Computed values

Task: estimate the GGA-PBE result for Ni3Ti2S2 (space group R-3m).
Answer: energy of formation -0.4 eV per atom

Task: estimate the GGA-PBE result for a (010)-oriented Al4P3As surface (space group Cm) (3.9 Å slab).
Answer: surface ionization energy 5.9 eV

Q: What does r²SCAN+rVV10 give for indium arsenate (space group I4_1/amd)?
A: The volume is 12 Å³ per atom.

Q: What does r²SCAN give for WRe2Al (space group Fm-3m)?
A: The net moment is 0.0 μB per atom.

Q: What does PET-OMAD-S (machine-learned potential) give for wurtzite magnesium selenide (space group P6_3mc)?
A: The lowest optical phonon at the zone centre (negative if imaginary) is 42.08 cm⁻¹.

Task: estimate the a learned potential, harmonic, on a structure that the potential relaxed and DFT didn't result for BiI2ClO6 (space group P-3).
Answer: lowest optical phonon at Γ (negative if imaginary) by a learned potential -77 cm⁻¹, highest phonon at Γ without the LO shift by a learned potential 839 cm⁻¹, lowest phonon among the waves that double the cell (negative if imaginary) by a learned potential -56 cm⁻¹, most imaginary phonon (negative, or 0 if there is none) by a learned potential -77 cm⁻¹ and top of the phonon spectrum by a learned potential 848 cm⁻¹

Q: What does r²SCAN give for CeIr3B2 (space group P6/mmm)?
A: The density is 15.04 g/cm³, the cohesive energy is 7.04 eV/atom and the states at Fermi level is 0.36 per eV per atom.

Q: What does r²SCAN give for calcium silicon nitride (space group P2_12_12_1)?
A: The energy of formation is -1.4 eV per atom.

Task: estimate the PET-OMAD-S (machine-learned potential) result for CaCd (space group R-3m).
Answer: shear modulus (Hill average) 19.81 GPa, Young's modulus (Hill average) 50.26 GPa, elastic constant C11 50.43 GPa, elastic constant C12 29.08 GPa, elastic constant C44 29.94 GPa and highest zone-centre vibration of the computed cell 172.0 cm⁻¹

Task: estimate the GGA-PBE result for Pb2SSe (space group Cm).
Answer: elastic Debye temperature 158.9 K

Task: estimate the LAK result for InAlN2 (space group R3m).
Answer: mean electron mass 0.19 electron masses

Q: What does GGA-PBEsol give for Rb2Sc2SnSe5 (space group P2_1/m) (compare: mixture)?
A: The volume in PBEsol is 30.44 Å³ per atom and the formation energy in PBEsol is -1.347 eV per atom.